DFT results

At the r2SCAN+rVV10 with HSE06 band edges level, CdBr2(0001) [4H polytype]/CsS(101), lattice match 2 shows a valence band offset E_v(CdBr2) − E_v(CsS) of -3.57 eV and a conduction band offset E_c(CdBr2) − E_c(CsS) of -2.38 eV.
At the hybrid DFT (HSE06) level, the (001) surface of Cu2In2O5 in Pna21 (ending in O over In, from the bulk band edges) shows a surface IP of 6.6 eV.
At the DFT (r2SCAN) level, Ca2Au3Zn4Al in P-4m2 shows a density of states within about 0.4 eV of the Fermi energy of 0.387 states/eV per atom.
According to DFT (r2SCAN), HBO2 in #4 has a highest piezoelectric coupling k² for thickness-longitudinal vibration of 6.9 %, a highest longitudinal piezoelectric charge constant of 4.2 pC/N, a maximum longitudinal piezoelectric stress coefficient of 1.07 C m⁻², a max. clamped-film piezoelectric constant e31,f of 0.49 C m⁻², a highest longitudinal piezoelectric g constant of 62.5 mV m/N and a (e31,f²/ε)_max of 4.2 GPa.
At the HSE06+SOC level, Sb4Te3 in #166 shows a σ_aa/τ at zero doping and T = 300 K of 11 ×10¹⁸ per Ω m s, a σ_aa/τ at zero doping and T = 600 K of 11 ×10¹⁸ per Ω m s and a σ_aa/τ at zero doping and T = 900 K of 13 ×10¹⁸ per Ω m s.
At the CCSD(T) embedded in RPA+ level, diffusion of interstitial O in β-Si3N4 (-2 charge state) (remark: this method missed its lab check) shows a migration energy along the [0 0 1] direction of 0.51 eV.
According to DFT (r2SCAN), La2Au4GaGe3 in P-4m2 has a zz component of the La electric-field-gradient tensor in its principal axis system of 4.24 ×10²¹ V/m², an asymmetry parameter of the electric field gradient at La of 0.67, an absolute value of eQV_zz/h at the lanthanum nucleus of 21.1 MHz, a La NQR frequency ν_NQR (highest line) of 4.31 MHz, a zz component of the Ga electric-field-gradient tensor in its principal axis system of -6.43 ×10²¹ V/m² and an asymmetry parameter of the electric field gradient at Ga of 0.00.
At the DFT (r2SCAN) level, La3Pt8Cu in #160 shows a bare plasma frequency ω_pl of 3.51 eV, an RMS Fermi velocity of 3.98 ×10⁵ m/s, a resistivity–mean free path product (ρλ) of 17.1 ×10⁻¹⁶ Ω m², a min. plasma freq. of 3.38 eV, a highest plasma frequency ω_p in any direction of 3.58 eV and a ρλ product along the best axis of 15.7 ×10⁻¹⁶ Ω m².
At the DFT (r2SCAN) level, MgPdP in #189 shows a 4d orbital population per Pd atom (occupied states) of 9.3, an occupied Pd 4d band centre relative to E_F of -3.76 eV, a 3p orbital population per P atom (occupied states) of 4.3 and an occupied P 3p band centre relative to E_F of -3.99 eV.
At the TPSS level, L12 Pd3Pb shows a density of states within about 0.4 eV of the Fermi energy of 0.441 states/eV per atom.
At the r2SCAN+rVV10 with HSE06 band edges level, P21/c Ba3As14(010) on Pnma SrY2O4(001) shows a valence band offset E_v(Ba3As14) − E_v(SrY2O4) of 2.25 eV and a conduction band offset E_c(Ba3As14) − E_c(SrY2O4) of -1.30 eV.
According to DFT (r2SCAN), WMoB2 in #109 has a C11 of 589 GPa, a C12 of 224 GPa, a C13 of 218 GPa, a C33 of 597 GPa, a C44 of 236 GPa and a C66 of 265 GPa.
According to HSE06+SOC, p-type conduction in diamond cubic Si in #227 has a Seebeck coefficient S at T = 600 K and doping concentration 1e+18 cm⁻³ of 602 uV/K, a Seebeck coefficient S at T = 600 K and doping concentration 1e+19 cm⁻³ of 404 uV/K, a Seebeck coefficient S at T = 600 K and doping concentration 1e+20 cm⁻³ of 214 uV/K and a Seebeck coefficient S at T = 600 K and doping concentration 1e+21 cm⁻³ of 69 uV/K.
According to r2SCAN with HSE06 band edges, a vanadium interstitial in Ba2VN3 in #64 (remark: further charges may be stable) has a zero-phonon transition energy for hole capture by the q = +2 defect of 1.23 eV, a lattice reorganization energy λ (h⁺ capture, initial q = +2) of 0.45 eV, a mean energy of the phonons coupled to hole capture by a centre of charge +2 of 71 meV, a lower limit on the Huang–Rhys factor for hole capture by a center of charge +2 of 6.4 and a peak emission energy E_em for hole capture at charge +2 (if radiative) of 0.78 eV.
At the r2SCAN with HSE06 band edges level, Ti on Bi's site in Bi12TiO20 in I23 (remark: further charges may be stable) shows a number of unpaired spins in charge state +1 of 0.00 and a number of unpaired spins in charge state 0 of 1.
According to hybrid DFT (HSE06), Ba3CaIr2O9 in #15 has a largest magnitude of the magnetisation integrated over one Ir-centred atomic sphere of 0.55 μB and a largest magnitude of the magnetisation integrated over one O-centred atomic sphere of 0.12 μB.
At the r2SCAN+SOC level, conduction electrons in AuGa5Te8 in #5 (remark: The undoped crystal's own electrons and holes change the coefficient by 10 μV/K or more up to 10¹⁸ per cm³ at 300 K, up to 10¹⁹ at 600 K and up to 10¹⁹ at 900 K, and the second set's often at heavier doping and lower temperature too. Those values hang on the gap, and on giving electrons and holes the same relaxation time. r2SCAN usually makes a gap too narrow. HSE06 gives these bands a gap of 0.44 eV) shows a maximum S²σ/τ at 300 K of 3.3 ×10¹⁰ W/(m K² s), a maximum S²σ/τ at 600 K of 11 ×10¹⁰ W/(m K² s) and a maximum S²σ/τ at 900 K of 19 ×10¹⁰ W/(m K² s).
According to DFT (r2SCAN), α-NaAlO2 has a computed minimum direct energy gap of 5.91 eV.
According to optB88-vdW, RbTaSI4 in C2 (remark: doubtful) has a harmonic average of the effective mass of holes over crystal directions of 1.194 m_e.
According to HSE06+SOC, SrYCuTe2Se in Cmcm has an intrinsic S at T = 600 K (DOS scattering model) of -164 uV/K and an intrinsic S at T = 900 K (DOS scattering model) of -232 uV/K.
At the PBEsol+SOC level, Sn6SiC in #156 shows a density of states within about 0.2 eV of the Fermi energy of 0.280 states/eV per atom.
According to hybrid DFT (HSE06), CdZn3Se2STe in Cm has a S–neighbour distance averaged over the 4 closest atoms of 2.456 Å and a Se–neighbour distance averaged over the 4 closest atoms of 2.525 Å.
According to TASK, C4H12I4N2 in #2 (at 9 GPa) has a computed electronic band gap of 2.0 eV.
At the r2SCAN with HSE06 band edges level, an In vacancy (VIn) in Ruddlesden–Popper BaLa2In2O7 shows a (0/2-) CTL above the VBM of 1.08 eV, a (0/2-) CTL below the CBM of 3.00 eV, a (2-/3-) CTL above the VBM of 1.22 eV and a (2-/3-) CTL below the CBM of 2.86 eV.
According to r2SCAN+rVV10 with HSE06 band edges, P63/mmc C(0001) on P212121 GeF2(011) (remark: this method failed a lab check: a barrier's change between two metals on one substrate) has an n-type SBH of 2.26 eV and a p-type SBH of 2.88 eV.
At the DFT (r2SCAN) level, Ti2FePt in P4/mmm shows a highest spin moment in any atom-centred sphere of 2.05 μB.
At the DFT (r2SCAN) level, PbZnF6 in #148 shows an ε(0) of 7.
At the DFT (r2SCAN) level, Tl4GaBr5 in #139 shows a r²SCAN bandgap excluding SOC of 2.19 eV.
According to RPA+ on r2SCAN's orbitals, diffusion of interstitial H in zinc blende ZnTe (+1 charge state) (remark: this method missed its lab check) has a migration barrier in all three dimensions of 0.53 eV.
At the DFT (r2SCAN) level, DyMoO4Br in #2 shows a C24 of -2.1 GPa, a C25 of 0.6 GPa, a C26 of 7.6 GPa, a C34 of 3.7 GPa, a C35 of 5.4 GPa and a C36 of 1.1 GPa.
At the r2SCAN+SOC level, Ba2HfO4 in #139 shows a cell volume per atom of 17 Å^3/atom.
At the DFT (r2SCAN) level, Ca2RuIr3Ge4 in #115 shows a reflectance (λ = 450 nm) of 53 %, a reflectance (λ = 550 nm) of 56 %, a reflectance (λ = 633 nm) of 55 % and a reflectance (λ = 650 nm) of 56 %.